{"compound": "GdAuAl3", "space_group": "P4/mmm", "method": "DFT-r2SCAN", "volume of the unit cell [Å³]": 394.8, "number of formula units Z": 4}
{"compound": "rhombohedral GST124", "method": "r²SCAN+rVV10", "volume of the unit cell (hexagonal axes, 21 atoms) [Å³]": 650.2}
{"compound": "SnHfSi2O8", "space_group": "Imm2", "method": "DFT-r2SCAN", "volume of the unit cell (Z = 2) [Å³]": 241.7}
{"compound": "ordered Pt2Si0.5Ge0.5", "space_group": "Cmmm", "method": "DFT-PBEsol", "volume of the unit cell (12 atoms) [Å³]": 190.3}
{"compound": "dimanganese boride", "space_group": "Cmcm", "method": "DFT-r2SCAN", "volume of the unit cell (12 atoms) [Å³]": 121.0}
{"compound": "type-I clathrate Ba4Cu3Ge20", "method": "DFT-r2SCAN", "volume of the unit cell (Z = 2) [Å³]": 1221}
{"compound": "HgSnN2", "space_group": "R3m", "method": "revPBE", "volume of the unit cell (hexagonal axes, Z = 3) [Å³]": 211.3}
{"compound": "TaNbMoPd", "space_group": "F-43m", "method": "MACE-MPA-0 (machine-learned potential)", "volume of the unit cell (Z = 4) [Å³]": 265.6, "volume per atom [Å³]": 16.60}